Simulation summary

Ti₂SiGeO₈ in I4̄m2 by HISS -> conventional cell volume 236.0 Å³, number of formula units Z 2, volume per atom 9.834 Å³